Calculated properties

* sodium orthoborate (P2$_{1}$/c), absolute temperature 300 K: DFT-r2SCAN third- to second-order force ratio F$_{3}$/F$_{2}$ in percent at classical thermal displacements 16, percent 4-phonon contribution to τ⁻¹ of heat-carrying phonons 21, percent of lattice heat conduction due to interband phonon tunneling 38
* Al2CTe (I-42d): DFT-PBEsol (remark: doubtful) ε$_{s}$ 14
* Li$_{3}$InSn$_{2}$ (Cmcm), (010) face: r²SCAN+rVV10 surface formation energy 0.5 J/m²
* Rb$_{2}$Ag$_{2}$ZrSe$_{2}$S$_{2}$ (C2): r²SCAN+rVV10 occupied Se 4p band centre relative to the VBM -1.96 eV, S 3p PDOS per atom integrated over occupied states 4.9, occupied S 3p band centre relative to the VBM -2.34 eV
* ScPdNi$_{4}$ (F$\bar{4}$3m), neutral Ni-on-Pd antisite defect, supercell of 24 atoms: DFT-PBEsol density of states N(E) averaged over approximately E$_{F}$ ± 0.4 eV 1.395 states/eV per atom
* cubic indium oxide, In vacancy: DFT-HSE06 (remark: the host may rearrange around v_In(+1)) total magnetic moment in charge state +1 2 μ_B
* RbBiZnF$_{6}$ (P$\bar{3}$1c): DFT-r2SCAN distance to the convex hull 82 meV/atom, crystal binding energy relative to isolated atoms 3.73 eV atom⁻¹, density 4.57 g/cm^3, ΔH$_{f}$ (incl. SOC) -2.583 eV atom⁻¹
* NiPtF$_{6}$ (R$\bar{3}$): r²SCAN+U electron effective mass m$_{n}$* (density of states) 10 m₀, N$_{c}$ at 300 K 8.4e+20 per cm³, separation between the lowest conduction band and the next one of the same spin 0.03 eV, energy of the opposite-spin conduction band minimum above the CBM 0.01 eV, effective hole mass 4.2 m₀, density of states effective mass of holes 6.4 m₀
* Li$_{2}$OsCl$_{6}$ (R$\bar{3}$), 2D slab, layer number N = 1: DFT (LDA) work function Φ 6.4 eV
* Hf$_{2}$Co$_{2}$Al (Cmmm): DFT-r2SCAN absolute local spin moment on Co including SOC 0.82 μ_B
* MgSe2O5 (Pbcn), at 600 K: DFT-r2SCAN third- to second-order force ratio F$_{3}$/F$_{2}$ in percent at classical thermal displacements 22, percent 4-phonon contribution to τ⁻¹ of heat-carrying phonons 21, percent of lattice heat conduction due to interband phonon tunneling 32
* Ca2Mg2Cu3Zn12 (R-3m), spin-orbit: if heavy: phonons alone in r²SCAN, at 300 K intrinsic (phonon-limited) resistivity ρ at 300 K 14.00 μΩ-cm, electronic mean free path ℓ at T = 300 K from r²SCAN, with any spin–orbit coupling correction included 11.4 nm
* copper oxysulfate (C2/m): r²SCAN shifted to the HSE06 gap direct absorption onset at α = 1 μm⁻¹ 3.50 eV, calculated absorption edge offset above E$_{g}$ 0.01 eV, direct absorption onset at α = 10 μm⁻¹ 3.53 eV, coefficient of direct absorption for 589 nm light 0.00 per μm, maximum theoretical PV efficiency for a 0.5-micrometer-thick absorber (direct absorption only) 1.3 %
* Mg$_{5}$Ag$_{4}$In (P4/mmm): DFT-r2SCAN real part ε$_{1}$ of the complex permittivity for 633 nm light -25, Im(ε) at 633 nm 16
* ordered AlSb$_{0.75}$As$_{0.25}$ (P$\bar{4}$3m): r²SCAN+rVV10 rms vibrational amplitude of aluminum along a single axis at T = 298 K 0.100 Å, rms vibrational amplitude of antimony along a single axis at T = 298 K 0.094 Å, rms vibrational amplitude of arsenic along a single axis at T = 298 K 0.092 Å
* TaFeRhPt (Pmmm): DFT-r2SCAN absolute local spin moment on Ta including SOC 0.43 μ_B, absolute local spin moment on Fe including SOC 2.61 μ_B, total spin magnetization with SOC 1.95 μB per formula unit
* LaSc$_{5}$Zn$_{4}$ (P4/mmm), neutral Zn vacancy, 2g position, fractional coordinates 0, 0, 0.41, Zn-rich chemical potential: DFT-r2SCAN formation energy before geometry optimization 1.78 eV
* Y2TeO6 (P212121): DFT-r2SCAN Fröhlich coupling constant α for electrons 2.14, electron polaron binding energy 146 meV, m*$_{pol}$ (electron) 0.93 m₀, mean longitudinal optical phonon energy 67 meV
* orthorhombic perovskite lanthanum gallate: revPBE+D3 elastic stiffness coefficient c$_{33}$ 291 GPa, elastic stiffness coefficient c$_{44}$ 91.7 GPa, elastic stiffness coefficient c$_{66}$ 96.2 GPa
* SnSi$_{23}$ (Pm$\bar{3}$n): DFT-r2SCAN DOS(E$_{F}$) 0.19 per eV per atom
* V2SiS4 (Fd-3m): r²SCAN+rVV10 magnetic moment 0.0 μB/atom
* LuMoO$_{4}$Cl (P$\bar{1}$), biaxially strained by -1% in the (001) plane: DFT-PBEsol softest optical mode frequency at q = 0 (negative if unstable) 61.00 1/cm, mean electronic dielectric constant ε$_{∞}$ 3.928, long-wavelength refractive index n$_{∞}$ averaged over polarisation directions 1.982
* In$_{2}$Al$_{2}$P$_{3}$N (Pmm2): DFT-r2SCAN density 4.062 g/cm^3, average nearest-neighbor distance ⟨d$_{NN}$⟩ 2.302 Å, length of lattice vector a 3.792 Å, unit-cell parameter b 3.916 Å, c 10.75 Å, average N-site bond length (4 nearest neighbors) 2.153 Å
* KGeSb (P3m1): MACE-MPA-0 (machine-learned potential) softest optical mode frequency at q = 0 (negative if unstable) 79.53 1/cm
* 4H-silicon carbide, Ni at an interstitial site: DD-RSH-CAM (remark: further charges may be stable) FWHM at 300 K of the luminescence from hole capture by a centre of charge 0 0.48 eV
* MnNi$_{2}$Al$_{4}$ (R$\bar{3}$m): DFT-PBEsol (remark: doubtful) magneto-crystalline anisotropy energy per atom (positive values indicate an easy axis) -0.023 meV/atom, magnetocrystalline anisotropy energy per unit volume (positive values favor an easy axis) -0.285 MJ/m³
* GdP$_{5}$ (P2$_{1}$/m): DFT-r2SCAN d$_{NN}$(P–P) 2.16 Å, d$_{NN}$(Gd–P) 2.97 Å
* YBiO$_{3}$ (Pnma), (100) face, 2 O termination above O, from the bulk band edges: DFT-r2SCAN E$_{vac}$ − E$_{CBM}$ 2.5 eV
* LaZn$_{2}$Al$_{3}$ (C2/m): DFT-r2SCAN d$_{NN}$(Zn–Zn) 2.39 Å, d$_{NN}$(Zn–Al) 2.51 Å, d$_{NN}$(La–Zn) 3.15 Å
* C3H5NS2 (P-1), at 3 GPa: rVV10 effective mass of electrons 2.26 m₀
* francisite (BiCu$_{3}$O$_{2}$(SeO$_{3}$)$_{2}$Cl): r²SCAN+SOC spin part of the magnetisation 0.16 T
* BaDy$_{2}$CoO$_{5}$ (Immm): DFT-HSE06 ε$_{∞}$ 4.14, refractive index (RI) 2.03, n$_{max}$ − n$_{min}$ 0.021, below-gap reflectance 0.116, electronic dipole polarizability 15.1 Å³ per formula unit